{"compound": "LaTiO3", "space_group": "R-3c", "method": "r²SCAN+U", "avg. Bader charge (La) [e]": 2.11, "avg. Bader charge (Ti) [e]": 2.04, "avg. Bader charge (O) [e]": -1.38}
{"compound": "C24H12Cl4O8S8", "space_group": "C2/m", "method": "r²SCAN+rVV10", "avg. Bader charge (C) [e]": 0.14, "avg. Bader charge (H) [e]": 0.34, "avg. Bader charge (O) [e]": -1.22, "avg. Bader charge (S) [e]": 0.40, "avg. Bader charge (Cl) [e]": -0.25}
{"compound": "orthorhombic V6O11", "space_group": "Cmcm", "method": "r²SCAN+U", "avg. Bader charge (V) [e]": 2.13, "avg. Bader charge (O) [e]": -1.16}
{"compound": "trigonal NiPtRhO6", "space_group": "P-31c", "method": "r²SCAN+U", "avg. Bader charge (Ni) [e]": 1.44, "avg. Bader charge (Pt) [e]": 1.80, "avg. Bader charge (Rh) [e]": 1.79, "avg. Bader charge (O) [e]": -0.84}
{"compound": "tetragonal Mg4In", "space_group": "I4/m", "method": "r²SCAN", "avg. Bader charge (Mg) [e]": 0.79, "avg. Bader charge (In) [e]": -3.17}
{"compound": "MnCrTeO6", "space_group": "C2/c", "method": "r²SCAN+U", "avg. Bader charge (Mn) [e]": 1.89, "avg. Bader charge (Cr) [e]": 1.91, "avg. Bader charge (Te) [e]": 3.42, "avg. Bader charge (O) [e]": -1.20}
{"compound": "monoclinic Rb2Sc2PaTe6", "space_group": "C2/m", "method": "r²SCAN+rVV10", "avg. Bader charge (Rb) [e]": 0.79, "avg. Bader charge (Sc) [e]": 1.71, "avg. Bader charge (Pa) [e]": 1.92, "avg. Bader charge (Te) [e]": -1.16}
{"compound": "monoclinic CaNiCoO(PO4)2", "space_group": "Pm", "method": "r²SCAN+U", "avg. Bader charge (Ca) [e]": 1.68, "avg. Bader charge (Ni) [e]": 1.46, "avg. Bader charge (Co) [e]": 1.83, "avg. Bader charge (P) [e]": 3.88, "avg. Bader charge (O) [e]": -1.41}
{"compound": "PbMo6Se8 Chevrel phase", "method": "r²SCAN", "avg. Bader charge (Pb) [e]": 1.08, "avg. Bader charge (Mo) [e]": 0.85, "avg. Bader charge (Se) [e]": -0.77}
{"compound": "tetragonal Ti4Pd4Zn", "space_group": "I4/mmm", "method": "r²SCAN", "avg. Bader charge (Ti) [e]": 1.02, "avg. Bader charge (Pd) [e]": -1.02, "avg. Bader charge (Zn) [e]": 0.14}
{"compound": "monoclinic FrNb(PO4)2", "space_group": "C2/m", "method": "r²SCAN", "avg. Bader charge (Fr) [e]": 0.94, "avg. Bader charge (Nb) [e]": 3.03, "avg. Bader charge (P) [e]": 3.89, "avg. Bader charge (O) [e]": -1.47}
{"compound": "cubic NbVWRu", "space_group": "F-43m", "method": "r²SCAN", "avg. Bader charge (Nb) [e]": 0.95, "avg. Bader charge (V) [e]": 0.97, "avg. Bader charge (W) [e]": -0.70, "avg. Bader charge (Ru) [e]": -1.22}